First-principles data

Crystal	Symmetry	Case	Method	Work function [eV]
intermetallic Mn2FePdNi2 (110) surface	P4mm	film 3.9 angstroms in thickness	r²SCAN	4.43
tantalum nitride Ta3N	P6322	(0001) facet	r²SCAN	4.82
intermetallic WCo3 (10-10) surface	P-6m2	terminated by 2 Co, with WCo beneath	r²SCAN	5.04
Cu3AsSe3S (20-1) surface	Cm	Cu-terminated, with AsSe2 beneath	r²SCAN	5.52
intermetallic Fe3Rh (311) surface	P4/mmm	-	r²SCAN	4.19
MgPd2As	Pnma	(001) surface, 14.0 Å film	r²SCAN	4.52
intermetallic CaZn4Al2 (101) surface	I4/mmm	film 8.2 angstroms in thickness	HSE06	4.37
Zr3NiIr2GaAl2	Amm2	(011) surface, ending in Ir over Zr	r²SCAN	4.05
scandium arsenide Sc4As3	Pnma	(111) facet	r2SCAN+rVV10	3.28
palladium platinum nickel germanide PdPt2NiGe2	P3m1	(11-20) facet, film 4.0 angstroms in thickness	PBEsol	4.91
intermetallic CaLaZnIn (110) surface	F-43m	film 8.0 angstroms in thickness	PBEsol	3.43
intermetallic Y10RhAl3 (0001) surface	P63/mmc	terminated by half a layer of Y, with 3 Y beneath	r²SCAN	2.89
titanium palladium germanide TiPdGe	P63mc	(11-20) facet, film 4.2 angstroms in thickness	LDA	4.77
Ba6BiSe4	Cmcm	(100) surface, ending in 0.5 Bi (out of Ba6BiSe4) over Ba6Bi0.5Se4 (out of Ba6BiSe4) and Ba6BiSe4	r2SCAN+rVV10	2.80
intermetallic Zr6Ti2Re (10-1) surface	C2/m	-	r²SCAN	3.40
intermetallic NbCoIrZn (100) surface	F-43m	CoIr-terminated, with NbZn beneath	r²SCAN	4.50
A15 Ta3Sb (110) surface	-	terminated by half a layer of Sb, with Ta beneath	r²SCAN	4.26
Ti5Mo	P-1	(110) surface, 7.9 Å film	PBEsol	3.87
L12 PdCu3 (311) surface	-	film 4.4 angstroms in thickness	PBEsol	4.82
BaPt5	P6/mmm	(10-10) surface, ending in Pt over 2 Pt	r²SCAN	5.71
Zr3S	P42/n	(101) surface	r²SCAN	3.32
intermetallic ErMgPd (0001) surface	P-62m	Er3Pd-terminated, with Mg3Pd2 beneath	r²SCAN	3.20
intermetallic TaSn2 (011) surface	Fddd	Sn-terminated, with Ta beneath	r²SCAN	4.30
Ba3NiIr2O9	P63/mmc	(10-11) surface, ending in BaO over BaO	r²SCAN	3.08
intermetallic Ba7Al13 (10-10) surface	P-3m1	terminated by Ba (out of Ba3Al), with 2 Al beneath	r²SCAN	2.52
intermetallic LaAu4 (001) surface	I4/mmm	film 7.2 angstroms in thickness	HSE06	3.68
intermetallic YbNi3 (10-11) surface	R-3m	Yb-terminated, with Ni beneath	r²SCAN	2.92
NbPS (010) surface	Immm	P-terminated, with Nb2S2 beneath	r²SCAN	5.19
Mn2SSe2	-	sheet	HSE06	5.88
iron aluminum silicide Fe3Al9Si	P63/mmc	(0001) facet, terminated by 3 Al, with Fe3Al3 beneath	r²SCAN	3.90
B2 ScAg (100) surface	-	Ag-terminated, with Sc beneath	r²SCAN	4.10
strontium palladium silicide SrPd4Si2	P42/mnm	(211) facet	r²SCAN	3.50